Calculated properties

According to PET-OMat-S (machine-learned potential), ordered Zn0.5Cd0.5 [Fd-3m, cubic] has a conventional cell volume (16 atoms) of 312.1 Å³ and a volume per atom of 19.51 Å³.